Simulation summary

Hg<sub>3</sub>ZrSe<sub>2</sub>Br<sub>6</sub> (space group C2/c, #15) | r²SCAN+rVV10 | cell volume (48 atoms): 1436 Å³
KAs3O4Cl2 (space group P1) | r²SCAN+rVV10 | cell volume (Z = 1): 182.3 Å³ | volume per atom: 18.23 Å³
RbSrI<sub>2</sub>Cl (space group P4/mmm, #123) | r²SCAN+rVV10 | cell volume V: 227.1 Å³ | number of formula units Z: 1
BaZn<sub>2</sub>AlSn (space group I4mm, #107) | r²SCAN+D3(BJ)+SOC | cell volume V: 236.1 Å³ | number of atoms in the cell: 10 | volume per atom: 23.61 Å³